| Formula | Space group | System | Functional | Remark | Result |
|---|---|---|---|---|---|
| YGa₂ | P6/mmm, No. 191 | - | r²SCAN | - | superconducting pairing gap 0.24 meV; superconducting gap spread 37 %; λ_L 52 nm; coherence length 390 nm; electronic specific heat coefficient γ including electron-phonon enhancement 4.1 mJ/(K² mol of formula units); N_↑(E_F) + N_↓(E_F) 0.37 per eV per atom |
| Y₂O₂(O₂) | C2/m, No. 12 | - | HSE06 | - | calculated band gap E_g 5.66 eV |
| monolayer arsenene on TaS2 | - | - | r²SCAN+rVV10 | - | unrelaxed work of separation W_sep 0.281 J/m^2; interlayer distance 3.29 Å; work function Φ of the contact 6.11 eV; vacuum level shift on adding the 2D layer -0.600 eV |
| Si₃Ge₂Sn | I4̄m2, No. 119 | -1.2% strain applied along the [001] axis | OFR2 | - | mean atomic volume 22.7 Å^3/atom |
| La₅Pt₂Sn | Fmmm, No. 69 | Sr substitutional on La (3-fold site), 1 of 20 replaced | r²SCAN | - | ΔE_sub 0.34 eV |
| Mg₃V₂O₈ | R3̄m, No. 166 | - | r²SCAN | - | E(VB) − E(VB−1) 0.17 eV |
| AgCd2InSe4 | I-42m | In vacancy | r²SCAN+rVV10 with HSE06 band edges | further charges may be stable | unpaired electron number in the q = +2 state 1; unpaired electron number in the q = 0 state 1; unpaired electron number in the q = -1 state 0.00; unpaired electron number in the q = -2 state 1 |
| HgSn₃TeSe₃ | Amm2, No. 38 | same cell size and shape as PbSn₃TeSe₃ | PBEsol | - | average DOS within approximately ±0.2 eV of the Fermi level 0.325 states/eV per atom |
| Na₃TaS₄ | P4̄3m, No. 215 | - | CAM-B3LYP | - | calculated band gap E_g 7.11 eV |
| TiWB₃ | Cmcm, No. 63 | - | r²SCAN | - | N(E_F) 0.25 per eV per atom |
| FeCo₄Ge | - | (100) film, film thickness ~15 Å, plane indexed on the ordered lattice | PBEsol | - | calculated band gap E_g 0.00 eV |
| MgZnSe₂ | I4̄2d, No. 122 | - | derived from HSE06 and from an estimate of the branch point (r²SCAN) | - | E_BP − E_CBM (shifted) -1.067 eV |
| Pd₄AgAu | Cmmm, No. 65 | - | r²SCAN | - | ε_2^inter(0.5 eV) 71; ε_2^inter(0.75 eV) 52; ε_2^inter(1 eV) 39; ε_2^inter(1.25 eV) 28; ε_2^inter(1.5 eV) 24; ε_2^inter(2 eV) 16 |
| Sr₂Pt₃AgGe₄ | C222, No. 21 | In substitutional on Ge (site 3 of 3), 1 of 12 replaced | HSE06 | - | ΔE_sub 0.06 eV |
| Ga₂SeS | P3̄m1, No. 164 | - | HSE06 | - | calculated band gap E_g 2.14 eV |
| AgInGa₅ | P4/mmm, No. 123 | (110) biaxial strain, ε = -2.4% | HSE06 | - | calculated band gap E_g 0.00 eV |
| NbS | P3m1, No. 156 | - | PBEsol | - | average DOS within approximately ±0.4 eV of the Fermi level 0.574 states/eV per atom |
| Y₄Mg₃Pd | P4/mmm, No. 123 | - | r²SCAN | - | elastic shear modulus 24.7 GPa; elastic modulus (E) 63.8 GPa; Poisson ratio 0.29; mass per unit volume 4.29 g cm⁻³; K 50.4 GPa; A_U 0.92 |
| TaCrB | Pnma, No. 62 | - | r²SCAN | - | ε_2^inter(3 eV) 19; ε_2^inter(5 eV) 11 |
| Mg₂Pd₃In₃ | P6₃/mcm, No. 193 | - | r²SCAN | - | colour parameter L* 87; a* (CIELAB colour) 1; color parameter b* 4; CIELAB chroma C* 4 |
| CeHf7O16 | P-1 | holes | r²SCAN+SOC | - | Seebeck coefficient S at T = 300 K and doping concentration 1e+18 cm⁻³ 691 μV K⁻¹; Seebeck coefficient S at T = 300 K and doping concentration 1e+19 cm⁻³ 493 μV K⁻¹; Seebeck coefficient S at T = 300 K and doping concentration 1e+20 cm⁻³ 294 μV K⁻¹; Seebeck coefficient S at T = 300 K and doping concentration 1e+21 cm⁻³ 84 μV K⁻¹ |
| Ag3Cu3P2S8 | P1 | F on S's site, site 1a at 0.4 0.5 0.78, in the growth that favours it most | r²SCAN with HSE06 band edges | - | formation energy in the +1 charge state with the Fermi level at the valence band maximum 0.11 eV; formation energy in the 0 charge state with the Fermi level at the valence band maximum 2.29 eV; formation energy in the -1 charge state with the Fermi level at the valence band maximum 2.61 eV |
| Sc₂GeTe₄ | C2/m, No. 12 | - | r²SCAN and r²SCAN+rVV10 | - | ε_∞ 15.2; ionic dielectric constant 32.7; refractive index 3.89; birefringence 0.338; sub-bandgap reflectance 0.350; electronic polarizability volume 40.6 Å³ per formula unit |
| Ca₂MnAlS₅ | Cmc2₁, No. 36 | - | r²SCAN | - | magnetic ordering temperature in the mean-field approximation 79 K; paramagnetic Curie–Weiss temperature -70 K |